With PBEsol, we obtain for Ba2CuAgNi2F12 (C2) a mean distance from Ag to its 6 nearest neighbours of 2.289 Å and a mean distance from Cu to its 6 nearest neighbours of 2.045 Å.